First-principles data

Formula; Space group; Theory; Remark; Net moment [μB/formula unit]
Rh₃Cu₂Ag₂; Amm2, #38; LDA; -; 0.00
Y₂MnIr₄As₃; P4̄m2, #115; LDA; not the ground state; 1.66
Sr3Fe4O7; Cmmm; r2SCAN+U; -; 0.00
CuTaMoO₆; P2₁, #4; r²SCAN; -; 0.00
Y₄PSe₂; R3̄m, #166; r2SCAN+rVV10; -; 0.00
MgRh₂Al; Fm3̄m, #225; r²SCAN; -; 0.00
Zr₂₁Si₆C₆N₂₂; P3̄m1, #164; GGA-PBEsol; -; 0.00
Sc5Rh2; Ibam; r²SCAN; -; 0.53
Ti₈O₁₁; P1, #1; r2SCAN+U; the magnetic order is undecided; 0.00
Sr₃Sm₂Zr₄F₂₈; P2₁/c, #14; PBE0; 4f moments left out; 0.00
ThPtSb₃; Pbcm, #57; r²SCAN; -; 0.00
BaMgZnBi₂; Pnma, #62; r2SCAN+D3; -; 0.00
Ba₇Nb₂O₁₂; P2/c, #13; r²SCAN; -; 0.00
DyCr₄Al₈; I4/mmm, #139; r2SCAN+rVV10; 4f moments left out; 0.00
Ba₂GeSi₃O₁₀; P2₁, #4; r2SCAN+rVV10; -; 0.00
MoVS3Te; P3m1; HSE06+D3(BJ); another spin order may be lower; 0.99